Compound  Symmetry  Theory  Remark  Result
tetragonal Mg₄CdSe₅  I4̄, tetragonal  r2SCAN  -  total magnetic moment 0.00 μB/formula unit
rhombohedral MnTcO₃  R3̄, rhombohedral  r²SCANh  -  magnetic moment 2.0 μB/formula unit
CrSnS2  R-3m  LDA  not the ground state  total magnetic moment per formula unit 2.80 μB
monoclinic NaSb₃O₈  P2₁/c, monoclinic  r2SCAN  -  total magnetic moment 0.00 μB per formula unit
hexagonal Pd₂Pt₃Ga  P6₃/mcm, hexagonal  r2SCAN  -  magnetic moment 0.00 μB/formula unit
hexagonal Mn₃Fe₉B₂P₄  P6̄2m, hexagonal  PBE  -  magnetic moment per formula unit 24.91 μB
ZrMoGa3  P6222  r2SCAN  -  total spin moment 0.00 μB/formula unit
Ba5V2BiO10  Cm  PBE+U  another spin order may be lower  net magnetic moment 3.01 μB/formula unit